Calculated properties

MgGeTeO6 (P321, trigonal) / r2SCAN+U+rVV10 / crystal density: 5.70 g/cc
TiCoNi13Zn8GaAl6 (Amm2, orthorhombic) / r²SCAN / crystal density: 7.52 g/cc / energy above the convex hull of competing phases: 33 meV per atom / atomization energy per atom: 3.96 eV per atom / DOS(EF): 0.49 per eV per atom
Cs2InAlF6 (Fm-3m) / r²SCAN / crystal density: 4.74 g/cc / energy above the convex hull of competing phases: 36 meV per atom / atomization energy per atom: 4.42 eV per atom
intermetallic Nb5VSn2 (P-4m2, tetragonal) / r²SCAN / crystal density: 8.56 g/cc
amorphous Zn0.36In0.32Sn0.32O1.48 / r2SCAN+rVV10 (remark: a learned potential made the glass) / mass per unit volume: 6.580 g/cc / Young's modulus: 113.854 GPa / average cation coordination: 5.324 / bond length (mean): 2.084 Å / ΔE_form: -1.718 eV per atom
amorphous ZnO-GeO2-Ga2O3-ZrO2 (molar ratio 60.2:23.7:7.5:8.6) / r2SCAN+rVV10 (remark: a learned potential made the glass) / mass per unit volume: 5.144 g/cc / Young's modulus: 88.874 GPa / average cation coordination: 4.518 / bond length (mean): 1.945 Å / ΔE_form: -1.891 eV per atom
GeSi2N4 (Cc) / r²SCAN / crystal density: 3.96 g/cc / energy above the convex hull of competing phases: 3 meV per atom
sodium thallium oxide NaTlO (C2/m, monoclinic) / r²SCAN / crystal density: 7.13 g/cc / atomization energy per atom: 3.08 eV per atom
La4O (Pm-3m) / r²SCAN / crystal density: 6.74 g/cc / atomization energy per atom: 4.91 eV per atom
intermetallic Sr6CuAg (P-31c, trigonal) / r²SCAN / crystal density: 3.14 g/cc / energy above the convex hull of competing phases: 50 meV per atom / DOS(EF): 0.79 per eV per atom
BeGeP2 (I-42d, tetragonal) / r²SCAN / crystal density: 3.41 g/cc / energy above the convex hull of competing phases: -41 meV per atom / atomization energy per atom: 3.95 eV per atom
Ba4InSbO8 (Cmmm, orthorhombic) / r²SCAN / crystal density: 6.54 g/cc / energy above the convex hull of competing phases: -55 meV per atom / atomization energy per atom: 5.12 eV per atom